Computed values

[r2SCAN+rVV10] MgV₂O₂F₈ (C2/m): exfoliation energy = 10.2 meV/Å², exfoliation energy = 21 meV/atom, layer ionisation energy = 10.23 eV, layer electron affinity = 6.40 eV, layer thickness between outermost nuclei = 6.04 Å
[LDA] intermetallic TaCo (Pnma) (remark: doubtful: it includes the strain energy of another functional's geometry): formation energy = -0.29 eV per atom